DFT results

| formula | symmetry | functional | optical dielectric constant (real part, 633 nm) | imaginary part of the relative permittivity at 633 nm |
|---|---|---|---|---|
| Er5Ge3C | P63/mcm | r²SCAN | 6.7 | 13 |
| Sc3BiAsO | P21/m | r²SCAN | 11 | 9.2 |